DFT results

At the PBEsol level, Co2Cu2Ni3 (R3m) shows a unit cell volume (hexagonal axes) of 223.3 Å³ and a number of atoms in the cell of 21. According to r2SCAN+rVV10, ULiCsP2S8 (R-3c, rhombohedral) has a unit cell volume (hexagonal axes, 234 atoms) of 5829 Å³. At the BLYP level, Cs2HI (P4/mbm, tetragonal) shows a unit cell volume of 364.2 Å³, a number of atoms in the cell of 8 and a volume per atom of 45.53 Å³. According to r2SCAN+rVV10, CaC2O2N2 (Cc) has a unit cell volume of 904.7 Å³ and a number of atoms in the cell of 84. At the PBE level, SnZr2HfO8 (Pmm2, orthorhombic) shows a unit cell volume of 139.7 Å³ and a number of formula units Z of 1. According to PBEsol, rock salt lead monotelluride (Fm-3m, cubic) has a unit cell volume (Z = 4) of 265.7 Å³. According to PBE, W3BC4 (R3m, rhombohedral) has a unit cell volume (hexagonal axes, Z = 3) of 234.0 Å³. According to PBEsol, GaIn2N3 (Immm, orthorhombic) has a unit cell volume (Z = 2) of 139.0 Å³. At the r2SCAN+rVV10 level, Fr2NaAsI6 (Fm-3m) shows a unit cell volume of 1680 Å³ and a number of atoms in the cell of 40. At the r²SCAN level, AuPt (Pmmn, orthorhombic) shows a unit cell volume of 65.40 Å³ and a number of atoms in the cell of 4. According to HSE06, SnLi2GeS4 (Cm, monoclinic) has a unit cell volume of 345.8 Å³ and a number of formula units Z of 2. According to r²SCAN, PdNi2Sc6 (P-3m1, trigonal) has a unit cell volume of 1362 Å³ and a number of formula units Z of 8. At the PBEsol level, rock salt lanthanum monoantimonide shows a unit cell volume (8 atoms) of 268.7 Å³. According to r²SCAN, Nb2ZrHfO8 (Amm2, orthorhombic) has a unit cell volume of 260.0 Å³ and a number of formula units Z of 2. At the MACE-MPA-0 (machine-learned potential) level, Mg3As2 (Pn-3m) shows a unit cell volume (Z = 2) of 244.5 Å³. According to PET-OMat-S (machine-learned potential), Ga2AuPdCa (P4/nmm, tetragonal) has a unit cell volume (Z = 2) of 200.5 Å³. According to r2SCAN+D3(BJ)-ATM, C17H22B10 (P-1, triclinic) has a unit cell volume of 898.6 Å³, a number of formula units Z of 2 and a volume per atom of 9.169 Å³. At the MACE-MPA-0 (machine-learned potential) level, ZrHfBa3O7 (Cmcm, orthorhombic) shows a unit cell volume (48 atoms) of 789.7 Å³. According to r²SCAN, Hg3S2Cl2 (C222) has a unit cell volume (28 atoms) of 786.8 Å³. At the r²SCAN level, ZrHgCu2S2Te2 (C2, monoclinic) shows a unit cell volume of 407.4 Å³, a number of atoms in the cell of 16 and a volume per atom of 25.46 Å³. At the PBEsol level, NiPdB2 (Pmn2_1, orthorhombic) shows a unit cell volume of 72.41 Å³, a number of atoms in the cell of 8 and a volume per atom of 9.052 Å³. According to PBE, NbCu2 (P6422) has a unit cell volume (Z = 3) of 129.1 Å³ and a volume per atom of 14.35 Å³. At the PBEsol level, Fe4ThYGe4 (P4/mmm, tetragonal) shows a unit cell volume of 158.5 Å³ and a number of formula units Z of 1. At the PBEsol level, PbCaAg2Br6 (R3, rhombohedral) shows a unit cell volume (hexagonal axes) of 885.8 Å³ and a number of formula units Z of 3.